dysprosium rhodium silicide (DyRh2Si2) in I4/mmm, No. 139 by PET-OMat-S (machine-learned potential) → unit cell volume (10 atoms) 164.4 Å³